[r²SCAN] CsHO4Se [P21/c, no. 14]: formation energy = -1.2 eV per atom
[HSE06] Ti7Sn16TeO48 [Fmmm]: volume = 12 Å³ per atom
[r²SCAN] Ba2GaO5Sc [Imma, no. 74]: mean phonon frequency (Ba) = 109 cm-1, mean phonon frequency (Sc) = 267 cm-1, mean phonon frequency (Ga) = 260 cm-1, mean phonon frequency (O) = 370 cm-1
[HSE06 with spin–orbit coupling] GaLaO5Sr2 [Fmmm, no. 69], electron transport: highest power factor over relaxation time (300 K) = 13 ×10¹⁰ W/(m K² s), highest power factor over relaxation time (600 K) = 23 ×10¹⁰ W/(m K² s), highest power factor over relaxation time (900 K) = 26 ×10¹⁰ W/(m K² s)
[r²SCAN] antifluorite Ca2Ge: gap slope with pressure = -25.5 meV/GPa, calculated gap slope with log volume = 0.97 eV, calculated least direct gap slope with log volume = 1.21 eV, hydrostatic bulk modulus = 38.2 GPa
[r²SCAN] F6PtZn [P-31c, no. 163]: distance to the next valence band = 0.00 eV
[r²SCAN] B4Ru4Tm [I41/acd, no. 142]: field gradient Vzz (Ru) = -5.73 ×10²¹ V/m², field gradient's asymmetry (Ru) = 0.85, quadrupole coupling size (Ru) = 63.7 MHz, highest NQR line (Ru) = 17.3 MHz, field gradient Vzz (B) = 0.43 ×10²¹ V/m², field gradient's asymmetry (B) = 0.85
[r²SCAN] Al3Ho [R-3m, no. 166]: absorption of a small sphere in water (400 to 700 nm) = 10 μm²/μm³, absorption of a small sphere in water (700 to 1350 nm) = 4.2 μm²/μm³
[r²SCAN] GaInTe3 [Cm, no. 8]: net magnetic moment = 0.0 μB per atom
[r²SCAN] Au4BaGe3 [P4/mmm, no. 123]: mean Bader charge (Ba) = 1.33 e, mean Bader charge (Au) = -0.48 e, mean Bader charge (Ge) = 0.20 e
[HSE06] Mo2RuCu [Cmmm]: calculated band gap = 0.0 eV
[r2SCAN+rVV10] Tl8HgS4 [R-3m]: formation energy = -0.3 eV per atom
[r²SCAN] Mg6O8Si [Fm-3m, no. 225]: volume = 10 Å³ per atom
[r2SCAN with HSE06 band edges] N2O6Sr [Pa-3, no. 205], interstitial Cu atom (remark: further charges may be stable): transition level above valence band (+2/+1) = 1.02 eV, transition level below conduction band (+2/+1) = 4.86 eV, transition level above valence band (+1/0) = 4.26 eV, transition level below conduction band (+1/0) = 1.62 eV
[r2SCAN+rVV10] CsSrP [P4/nmm]: formation energy = -0.9 eV per atom
[r²SCAN] Al3Ti2V2 [Cmmm, no. 65]: interband ε2 (0.5 eV) = 57, interband ε2 (0.75 eV) = 44, interband ε2 (1 eV) = 39, interband ε2 (1.25 eV) = 31, interband ε2 (1.5 eV) = 28, interband ε2 (2 eV) = 24